Simulation summary

We ran PBEsol on Ti<sub>3</sub>Mo<sub>4</sub> (I4/mmm) and found that its unit cell volume (Z = 2) is 217.7 Å³. We ran SG4 on HfTaN (P4/nmm) and found that its unit cell volume (6 atoms) is 82.86 Å³.